crystal  space group  functional  magnetic moment [μB/atom]
Co₆ZrAs₄  P-6m2  r2SCAN meta-GGA  0.00